Simulation summary

crystal	symmetry	theory	result
Y6PaO12	R-3	DFT (r2SCAN)	resistivity times mean free path along worst axis 82.1 ×10⁻¹⁶ Ω m²; spin polarisation of current -99 %
orthorhombic Ca3Ni	No. 63	r2SCAN+rVV10	resistivity times mean free path along worst axis 44.7 ×10⁻¹⁶ Ω m²
Sc2CoNiAl	Imm2	DFT (r2SCAN)	resistivity times mean free path along worst axis 25.8 ×10⁻¹⁶ Ω m²
monoclinic CuIBr	No. 14	r2SCAN+U+rVV10	resistivity times mean free path along worst axis 300 ×10⁻¹⁶ Ω m²
rhombohedral YCoNi2Ga4	No. 166	DFT (r2SCAN)	resistivity times mean free path along worst axis 35.1 ×10⁻¹⁶ Ω m²
orthorhombic Ca3AgSn2	No. 62	DFT (r2SCAN)	resistivity times mean free path along worst axis 92.7 ×10⁻¹⁶ Ω m²
tetragonal Ca3Pd2Pt	No. 123	DFT (r2SCAN)	resistivity times mean free path along worst axis 25.3 ×10⁻¹⁶ Ω m²
tetragonal FeCo2Pt9	No. 123	DFT (r2SCAN)	resistivity times mean free path along worst axis 10.2 ×10⁻¹⁶ Ω m²; spin polarisation of current 32 %